According to PBEsol, HoAg2Tl (space group Fm-3m, #225) (remark: 4f moments left out) has a net magnetization of 0.00 Bohr magnetons per atom.

At the r2SCAN level, cubic BeTe (space group F$\bar{4}$3m) shows a calculated density of 5.01 g/cc, a decomposition energy ΔE$_d$ (compound minus competing phases) of -465 meV/atom and an E$_{coh}$ of 3.50 eV per atom. Experiment gives BeTe (F-43m) a density of 5.09 g/cm³ (zincblende, calculated density) and a cohesive energy of 661 kJ/mol (heats of formation).

At the r2SCAN level, M-Nb$_2$O$_5$ shows a formation energy of -2.87 eV per atom. In experiments on Nb2O5 (phase not stated), the formation enthalpy is -1900.8 kJ/mol (298 K).

According to r2SCAN+rVV10, rhombohedral LiAsCl$_6$ (space group R$\bar{3}$) has a formation energy of -0.97 eV per atom.

At the r2SCAN+D4 level, orthorhombic CdAs$_2$ (space group Pna2$_1$) shows a calculated density of 5.35 g/cc and a decomposition energy ΔE$_d$ (compound minus competing phases) of 15 meV/atom. In experiments on CdAs2 (tetragonal, I4122), the density is 5.8 g/cm³.

According to WC, trigonal CaZnSe$_2$ (space group P3m1) has a calculated band gap of 1.26 eV.

At the r2SCAN level, orthorhombic Cr$_3$BC (space group Cmcm) (treated as non-magnetic) shows a calculated density of 6.55 g/cc, an E$_{coh}$ of 4.95 eV per atom and a DOS at E$_F$ of 0.73 per eV per atom.

According to r2SCAN, tetragonal VReO$_6$ (space group I4) (remark: without LO-TO splitting) has a highest Γ-point phonon frequency of 1045 cm⁻¹.